## Ti3PdC in Cmcm
DFT-r2SCAN results
energy above hull: 13 meV/atom
cohesive energy: 5.84 eV/atom
states at Fermi level: 0.58 per eV per atom
unenhanced Sommerfeld coefficient: 6.85 mJ/(mol K²)
density: 6.15 g/cm³

## NpPtPH in P3m1
DFT-r2SCAN results
energy above hull: 0.0 meV/atom
cohesive energy: 4.95 eV/atom
states at Fermi level: 0.29 per eV per atom
unenhanced Sommerfeld coefficient: 2.76 mJ/(mol K²)
density: 12.64 g/cm³
formation energy with spin-orbit coupling: -0.965 eV/atom

## nickel indium silicide Ni4InSi in Pmc21
DFT-r2SCAN results
energy above hull: 108 meV/atom
cohesive energy: 4.54 eV/atom
states at Fermi level: 0.32 per eV per atom
unenhanced Sommerfeld coefficient: 4.56 mJ/(mol K²)
density: 8.57 g/cm³

## intermetallic FePd2Pt5 in I4/mmm
DFT-r2SCAN results
energy above hull: 0.0 meV/atom
cohesive energy: 5.35 eV/atom
states at Fermi level: 0.79 per eV per atom
unenhanced Sommerfeld coefficient: 14.80 mJ/(mol K²)
density: 17.33 g/cm³
formation energy with spin-orbit coupling: -0.181 eV/atom

## Y2Ni4AuGe3 in P-4m2
DFT-r2SCAN results
energy above hull: 79 meV/atom
cohesive energy: 4.80 eV/atom
states at Fermi level: 0.65 per eV per atom
unenhanced Sommerfeld coefficient: 15.4 mJ/(mol K²)
density: 8.47 g/cm³
formation energy with spin-orbit coupling: -0.618 eV/atom

## MgHfRhPd in F-43m
DFT-r2SCAN results
energy above hull: 55 meV/atom
cohesive energy: 5.18 eV/atom
states at Fermi level: 0.51 per eV per atom
unenhanced Sommerfeld coefficient: 4.76 mJ/(mol K²)
density: 10.42 g/cm³
formation energy with spin-orbit coupling: -0.779 eV/atom

## intermetallic Ba3Au2Bi4 in C2/m
r2SCAN+rVV10 results
energy above hull: 93 meV/atom
cohesive energy: 3.51 eV/atom
states at Fermi level: 0.35 per eV per atom
unenhanced Sommerfeld coefficient: 7.47 mJ/(mol K²)
density: 8.72 g/cm³
formation energy with spin-orbit coupling: -0.777 eV/atom

## La3Au2Al7 in R-3m
DFT-r2SCAN results
energy above hull: 47 meV/atom
cohesive energy: 4.29 eV/atom
states at Fermi level: 0.44 per eV per atom
unenhanced Sommerfeld coefficient: 12.4 mJ/(mol K²)
density: 6.58 g/cm³
formation energy with spin-orbit coupling: -0.651 eV/atom

## intermetallic Sc5Hf in C2/m
DFT-r2SCAN results
energy above hull: 103 meV/atom
cohesive energy: 4.31 eV/atom
states at Fermi level: 1.28 per eV per atom
unenhanced Sommerfeld coefficient: 18.12 mJ/(mol K²)
density: 4.55 g/cm³
formation energy with spin-orbit coupling: 0.100 eV/atom

## V6RuRh5 in P2/m
DFT-r2SCAN results
energy above hull: 25 meV/atom
cohesive energy: 5.53 eV/atom
states at Fermi level: 0.65 per eV per atom
unenhanced Sommerfeld coefficient: 18.4 mJ/(mol K²)
density: 9.46 g/cm³

## magnesium bismuth nitride Mg2BiN in R-3m
DFT-r2SCAN results
energy above hull: 29 meV/atom
cohesive energy: 3.24 eV/atom
states at Fermi level: 0.10 per eV per atom
unenhanced Sommerfeld coefficient: 0.92 mJ/(mol K²)
density: 6.41 g/cm³
formation energy with spin-orbit coupling: -0.605 eV/atom

## intermetallic LaYPdAg in Amm2
DFT-r2SCAN results
energy above hull: 44 meV/atom
cohesive energy: 4.31 eV/atom
states at Fermi level: 0.68 per eV per atom
unenhanced Sommerfeld coefficient: 6.44 mJ/(mol K²)
density: 7.25 g/cm³